crystal & theory & remark & result \\
\hline
MoSSe/MoS$_2$ bilayer & HSE06 with r²SCAN's spin-orbit shift & - & calculated band gap E$_g$ of MoS$_2$ 2.07 eV; calculated band gap E$_g$ of MoSSe 1.94 eV \\
SnS$_2$/MoTe$_2$ bilayer & HSE06 with r²SCAN's spin-orbit shift & unreliable, as it has next to no gap & calculated band gap E$_g$ of MoTe$_2$ 1.37 eV; calculated band gap E$_g$ of SnS$_2$ 2.46 eV \\
Mo$_x$W$_{1-x}$S$_2$ (x = 0.5)/PtSe$_2$ bilayer & HSE06 with r²SCAN's spin-orbit shift & - & calculated band gap E$_g$ of PtSe$_2$ 1.74 eV; calculated band gap E$_g$ of Mo$_{0.5}$W$_{0.5}$S$_2$ 2.05 eV \\
BiOCl/MgAl$_2$S$_4$ bilayer & HSE06 with r²SCAN's spin-orbit shift & - & calculated band gap E$_g$ of MgAl$_2$S$_4$ 3.02 eV; calculated band gap E$_g$ of BiOCl 3.51 eV \\